MgBi2HfO6 (space group R3) / SevenNet-0 (machine-learned potential) / E_f: -2.24 eV per atom
tetragonal silver indium selenide, (110) plane strained biaxially by +1% / DFT (PBEsol) / strain energy per atom: 1.257 meV per atom / mean in-plane stress (negative in compression): 0.755 GPa
Li4Cu2SbAsS8 (space group P1) / r2SCAN meta-GGA / shear modulus of elasticity: 19 GPa / Young's modulus: 50 GPa
NbMnCo₄ (space group F4̄3m) / r²SCAN+DMFT at 600 K with a fixed double counting, paramagnetic, from the conductivity under 0.5 eV / effective plasma frequency ω_p from the DMFT optical spectral weight below 0.5 eV: 4.76 eV
Pa₂TeCl₈ (space group C2/m) / r²SCAN+rVV10 / E_f: -1.93 eV per atom
BaSnNbN₃ (space group P2₁2₁2₁) / r2SCAN meta-GGA / E_f: -0.86 eV per atom
CoSe (cobalt(II) selenide) (space group Fm3̄m) / DFT (PBEsol) / density: 8.056 g/cm³ / mean nearest-neighbour distance: 2.422 Å / a-axis length: 4.845 Å / mean distance between the cobalt site and the 6 closest atoms: 2.422 Å; vs expt.: CoSe (P63/mmc): density 7.65 g/cm³ (288 to 298 K)
La2Ir4GeP3 (space group P-4m2) / r2SCAN meta-GGA / size of the Ge NMR quadrupolar coupling C_Q: 39.1 MHz / highest-frequency Ge NQR line: 6.51 MHz
LaCu3Rh4O12 (space group Im-3) / r²SCAN+U / ε′(633 nm): 14 / ε_2 at 633 nm: 7.1
MgZn2F6 (space group P42/mnm) / r2SCAN meta-GGA / highest polar LO phonon frequency: 554 cm^-1
Pt₂CuAl₅ (space group Pm), keeping the Ni₂CuAl₅ lattice / SCAN / computed bandgap: 0.00 eV
Ti3O4 (space group I4/mmm) / r2SCAN meta-GGA / density: 4.97 g/cm³ / decomposition energy ΔE_d (compound minus competing phases): 40 meV per atom / cohesive energy: 6.65 eV per atom / DOS at E_F: 0.30 per eV per atom